crystal, space group, system, method, result
Cl6 Se1 Tl2, "Fm-3m, cubic", -, r²SCAN+rVV10, CBM effective mass 0.54 m_0
P4/mmm MnIr(112) on Pnma YAlO3(001), -, -, r²SCAN+rVV10, shortest nearest-neighbor distance across the interface 1.86 Å; interface dipole Δ -0.0536 eV
Hf3ZrO8, P-1, interstitial O, r²SCAN with HSE06 band edges, zero-phonon line (ZPL) for electron capture at q = 0 2.96 eV; configuration-coordinate crossing-point barrier for electron capture by the 0 charge state 0.00 eV
As2 Mo1 O9 Rb2, "P-1, triclinic", -, r²SCAN shifted to the HSE06 gap, "threshold energy for direct absorption of 1 per micrometer 4.35 eV; calculated optical absorption onset relative to E_g 0.03 eV; threshold energy for direct absorption of 10 per micrometer 4.70 eV; linear absorption coefficient (direct transitions, 589 nm) 0.00 per μm; photovoltaic efficiency limit of a 0.5 μm film from direct optical transitions 0.0 %"
In2 Ir1 La3 Mg3, "P-62m, hexagonal", -, r²SCAN, total spin moment (SOC included) 0.71 μB per formula unit
Al1 Ga3 Sb4, "P-43m, cubic", "(210)-oriented surface, terminated by half a layer of Ga, with 2 Sb beneath, from the bulk band edges", HSE06, E_vac − E_VBM 4.7 eV
chalcopyrite copper aluminium disulphide, -, (211)-oriented surface, r²SCAN, surface formation energy 0.8 J m⁻²
C3 Ca2 Mg1 O9, "P-3c1, trigonal", -, r²SCAN+rVV10, shear modulus G 42 GPa; E 111 GPa
Hf3 Ir2 Ta1 Ti6, "R3m, rhombohedral", -, MACE-MPA-0 (machine-learned potential), G_Hill 60.89 GPa; Young's modulus E in the Hill approximation 160.7 GPa; highest Γ-point phonon frequency of the simulation cell 235.0 cm-1; mixing enthalpy with respect to R-3m Ta2Ti3Ir and R-3m Hf2Ti3Ir -3.187 meV per atom; ν_VRH 0.319; polycrystalline longitudinal sound velocity 4.606 km/s
Au1 In1 Ni2 Sn4, "P-3m1, trigonal", -, PBEsol+DMFT, calculated E_g 0.0 eV
O1 Ta1 Ti3, "Pm-3m, cubic", -, N12, E_form -1.1 eV/atom
Mg4 S2 Se1 Te1, "Pmm2, orthorhombic", -, PBEsol, ε_∞ (isotropic average) 4.758; static refractive index n(0) averaged over directions 2.181